DFT results

Compound & Symmetry & Case & Method & Remark & Result \\
\hline
cadmium zinc telluride Cd3ZnTe4 & I-42m & Zn-site Ag (Ag_{Zn}) & r²SCAN+rVV10, against HSE06's band edges & - & acceptor transition level relative to the valence band maximum 0.22 eV; deepest defect level measured from the nearest band edge 0.22 eV \\
Ag-Au-Sn compound AgAu3Sn & C2/c & (010) surface, 14.8 Å slab & PBEsol & - & theoretical band gap 0.00 eV \\
Be2Ge2As3P & C2 & (110) surface, ending in half a plane of As over Be and, on the other side, ending in half a plane of As over Be, As and Ge & r2SCAN & - & mean specific surface energy 1.11 J/m^2; bulk CBM minus lowest unoccupied surface-state energy 0.68 eV; mean direction-averaged surface stress (tensile positive) 2.6 N/m \\
niobium ruthenium germanide Nb2Ru3Ge2 & R3m & - & r2SCAN & - & bulk elastic modulus 224 GPa \\
Zr4O & R-3 & (10-11) surface, ending in Zr over Zr, Zr, O, Zr, Zr, Zr and O & r2SCAN & - & E_vac − E_F 3.25 eV \\
LiIrPt2 & Cmmm & - & r2SCAN & - & unscreened plasma energy of the conduction electrons 7.44 eV; minimum principal-axis bare plasma energy ħω_p,min 6.70 eV; localised surface plasmon Q factor (−ε_1/ε_2) for 633 nm light 0.97; fraction of incident sunlight absorbed by an opaque specimen 23 %; light transmittance τ_v of a 10 nm layer 18 %; spectral width of the indefinite-permittivity range 0.00 eV \\
VPt2Se4Te2 & C2/m & Te-site I (I_{Te}), site fraction 1/6 & HSE06+D3(BJ) & doubtful: it includes the strain energy of another functional's geometry & substitution energy -0.07 eV \\
O3-NaRhO2 & - & - & r2SCAN & - & ratio of bulk modulus to shear modulus 1.78; longitudinal sound velocity 6.22 km/s; shear wave velocity 3.53 km/s; Debye sound velocity v_D 3.92 km/s; T_D 529 K; minimum lattice contribution to the thermal conductivity 1.5 W/m-K \\